RPA+ on r2SCAN's orbitals gives O migration by the vacancy mechanism in Al2O3 (θ-phase, charge +2) (remark: not checked against measurements) a migration barrier for the third-shortest hop (2.70 Å) of 2.73 eV.